Mn3Fe2Si3 (P63/mcm) by r2SCAN → magnetic moment per atom 1.61 Bohr magnetons per atom